DFT results

r²SCAN+rVV10 predicts that Br5 Na1 Sn1 Tl2 in #36 has a ⟨q_Bader⟩(Na) of 0.88 e, a ⟨q_Bader⟩(Tl) of 0.69 e, a ⟨q_Bader⟩(Sn) of 1.16 e and a ⟨q_Bader⟩(Br) of -0.68 e.
r²SCAN+rVV10 predicts that FrAsS3 in Immm has a ⟨q_Bader⟩(Fr) of 0.84 e, a ⟨q_Bader⟩(As) of 1.16 e and a ⟨q_Bader⟩(S) of -0.67 e.
r²SCAN gives BaCa2Ga4 in Immm a ⟨q_Bader⟩(Ba) of 1.20 e, a ⟨q_Bader⟩(Ca) of 1.37 e and a ⟨q_Bader⟩(Ga) of -0.98 e.
r²SCAN gives ScTi2Zn6 in P6/mmm a ⟨q_Bader⟩(Sc) of 1.46 e, a ⟨q_Bader⟩(Ti) of 1.21 e and a ⟨q_Bader⟩(Zn) of -0.65 e.
r²SCAN gives CeRh3B2 in P6/mmm a ⟨q_Bader⟩(Ce) of 1.40 e, a ⟨q_Bader⟩(Rh) of -0.40 e and a ⟨q_Bader⟩(B) of -0.11 e.
r²SCAN gives In1 Mg1 S4 Sc1 in #74 a ⟨q_Bader⟩(Mg) of 1.71 e, a ⟨q_Bader⟩(Sc) of 1.91 e, a ⟨q_Bader⟩(In) of 1.41 e and a ⟨q_Bader⟩(S) of -1.25 e.
r²SCAN predicts that Ce1 Cu1 In1 S3 in #63 has a ⟨q_Bader⟩(Ce) of 1.91 e, a ⟨q_Bader⟩(Cu) of 0.47 e, a ⟨q_Bader⟩(In) of 0.74 e and a ⟨q_Bader⟩(S) of -1.04 e.
r²SCAN predicts that C3 Cu3 Mo4 Y2 in #15 has a ⟨q_Bader⟩(Y) of 1.69 e, a ⟨q_Bader⟩(Mo) of 0.83 e, a ⟨q_Bader⟩(Cu) of -0.66 e and a ⟨q_Bader⟩(C) of -1.57 e.